First-principles data

r2SCAN meta-GGA gives Ca<sub>2</sub>YMg<sub>2</sub> intermetallic (space group No. 65) a magnetic moment of 0.35 μB/formula unit.
PBE+U gives the strontium scandium cobalt oxide Sr<sub>2</sub>Sc<sub>2</sub>CoO<sub>6</sub> (space group No. 64) (remark: another spin order may be lower) a total magnetic moment per formula unit of 2.79 μB.
r2SCAN meta-GGA predicts that Co<sub>2</sub>Ni<sub>2</sub>CuBe<sub>2</sub> intermetallic (space group No. 139) (remark: the magnetic order is undecided) has a magnetic moment per formula unit of 3.29 μB.
r2SCAN meta-GGA predicts that the potassium titanium ruthenium fluoride K<sub>2</sub>TiRuF<sub>6</sub> (space group No. 225) (remark: doubtful; another spin order may be lower) has a magnetic moment per formula unit of 2.0 μB.
HSE06 hybrid DFT predicts that Cs<sub>2</sub>CuMnI<sub>2</sub>Cl<sub>4</sub> (space group No. 69) (remark: another spin order may be lower) has a magnetic moment of 4.0 μB per formula unit.
PBE+U gives the cesium rubidium vanadium fluoride CsRbV<sub>2</sub>F<sub>10</sub> (space group No. 26) a magnetic moment per formula unit of 0.00 μB.
DFT (PBEsol) gives the calcium gadolinium oxide Ca<sub>2</sub>GdO<sub>3</sub> (space group No. 164) (remark: not the ground state) a magnetic moment of 6.92 μB per formula unit.
DFT (PBE) predicts that the scandium manganese germanide Sc<sub>3</sub>MnGe<sub>3</sub> (space group No. 62) has a magnetic moment of 0.00 μB per formula unit.
DFT-LDA gives Co<sub>4</sub>GaAl<sub>2</sub>Sn intermetallic (space group No. 47) (remark: another spin order may be lower) a net moment m per formula unit of 1.58 μ_B.
r2SCAN meta-GGA predicts that MnFeRuSn intermetallic (space group No. 119) has a total spin moment of 0.00 μB per formula unit.
r2SCAN meta-GGA predicts that SrCaBiH (space group P4/nmm) has a magnetic moment per formula unit of 0.00 μB.
r2SCAN meta-GGA gives CoMn2N2 (space group I4/mmm) a total magnetic moment of 0.00 μB per formula unit.
r2SCAN meta-GGA gives La<sub>3</sub>SiBi<sub>2</sub> (space group No. 63) a magnetic moment of 0.49 μB/formula unit.
r2SCAN+rVV10 gives the thorium tin telluride ThSnTe<sub>3</sub> (space group No. 62) a net magnetic moment of 0.00 μB per formula unit.
r2SCAN meta-GGA predicts that the sodium manganese iron oxide NaMn<sub>3</sub>Fe<sub>4</sub>O<sub>12</sub> (space group No. 204) (remark: another spin order may be lower) has a magnetic moment of 30.0 μB/formula unit.
r2SCAN meta-GGA predicts that BeSiP<sub>2</sub> (space group No. 33) has a magnetic moment of 0.00 μB/formula unit.
DFT (PBEsol) predicts that WCrNi<sub>6</sub> intermetallic (space group No. 25) has a total magnetic moment of 0.00 μB per formula unit.
r2SCAN+rVV10 gives CsLa2AgTe4 (space group P21/c) a total magnetic moment of 0.00 μB per formula unit.
r2SCAN+rVV10 gives In<sub>2</sub>TeSe (space group No. 160) a magnetic moment of 0.00 μB per formula unit.
r2SCAN meta-GGA gives KPdPb intermetallic (space group No. 11) a net moment m per formula unit of 0.00 μ_B.
DFT (PBEsol) predicts that Ag2MnGeTe4 (space group I-42m) (remark: not the ground state) has a total spin moment per formula unit of 4.73 μB.
r2SCAN+rVV10 predicts that AgRuO(PO4) (space group C2/m) has a total spin moment of 0.00 μB/formula unit.
HSEsol predicts that SrMg<sub>2</sub>Bi<sub>2</sub> intermetallic (space group No. 164) has a total magnetic moment per formula unit of 0.00 μB.
DFT (PBEsol) gives GaMnRh<sub>2</sub> intermetallic (space group No. 123) (remark: other calculations of this phase find no net moment) a magnetic moment per formula unit of 4.12 μB.
DFT-LDA gives RbMgCrI6 (space group P312) (remark: another spin order may be lower) a magnetic moment of 3.00 μB/formula unit.
r2SCAN+rVV10 predicts that Li3LuAt6 (space group C2/m) has a total spin moment per formula unit of 0.00 μB.
r2SCAN+rVV10 gives Sn<sub>2</sub>VS<sub>3</sub>Te<sub>3</sub> (space group No. 156) (remark: another spin order may be lower) a net moment m per formula unit of 1.32 μ_B.
BLYP predicts that the calcium manganese copper oxide Ca<sub>3</sub>MnCuO<sub>5</sub> (space group No. 44) (remark: another spin order may be lower) has a total spin moment per formula unit of 3.95 μB.
r2SCAN meta-GGA gives ScVAsPO8 (space group Cm) (remark: another spin order may be lower) a net magnetic moment of 2.00 μB/formula unit.
r2SCAN meta-GGA gives SrPtCd<sub>2</sub> intermetallic (space group No. 63) a magnetic moment of 0.00 μB/formula unit.
r2SCAN meta-GGA gives AgO2 (space group Pnnm) a total magnetic moment of 0.00 μB/formula unit.
r2SCAN meta-GGA gives Ag3ScO3 (space group P-3m1) a magnetic moment of 0.00 μB per formula unit.